Simulation summary

1. TaV5Ru6 in Cmmm: r²SCAN mean Bader charge (Ta) 1.24 e, mean Bader charge (V) 1.11 e, mean Bader charge (Ru) -1.13 e